{"compound": "a-Ni0.45Cu0.14Si0.18P0.23", "method": "DFT-r2SCAN", "remark": "a learned potential made the glass; this method failed its lab check", "κ_e + κ_ph at 300 K [W m⁻¹ K⁻¹]": 4.63, "k_e (T = 300 K) [W m⁻¹ K⁻¹]": 3.99, "lattice thermal conductivity κ_L at 300 K [W m⁻¹ K⁻¹]": 0.63}
{"compound": "amorphous La50Ti50", "method": "DFT-r2SCAN", "remark": "a learned potential made the glass; the alloy has partly unmixed; this method failed its lab check", "κ_e + κ_ph at 300 K [W m⁻¹ K⁻¹]": 5.00, "k_e (T = 300 K) [W m⁻¹ K⁻¹]": 4.70, "lattice thermal conductivity κ_L at 300 K [W m⁻¹ K⁻¹]": 0.30}
{"compound": "amorphous Ni61Pt22B17", "method": "DFT-r2SCAN", "remark": "a learned potential made the glass; this method failed its lab check", "κ_e + κ_ph at 300 K [W m⁻¹ K⁻¹]": 8.93, "k_e (T = 300 K) [W m⁻¹ K⁻¹]": 8.33, "lattice thermal conductivity κ_L at 300 K [W m⁻¹ K⁻¹]": 0.60}
{"compound": "amorphous Cu72Nb28", "method": "DFT-r2SCAN", "remark": "a learned potential made the glass; the alloy has partly unmixed; this method failed its lab check", "κ_e + κ_ph at 300 K [W m⁻¹ K⁻¹]": 6.64, "k_e (T = 300 K) [W m⁻¹ K⁻¹]": 5.80, "lattice thermal conductivity κ_L at 300 K [W m⁻¹ K⁻¹]": 0.83}
{"compound": "Mo0.67Si0.33 amorphous alloy", "method": "DFT-r2SCAN", "remark": "a learned potential made the glass; some cells are partly ordered; this method failed its lab check", "κ_e + κ_ph at 300 K [W m⁻¹ K⁻¹]": 5.29, "k_e (T = 300 K) [W m⁻¹ K⁻¹]": 4.62, "lattice thermal conductivity κ_L at 300 K [W m⁻¹ K⁻¹]": 0.68}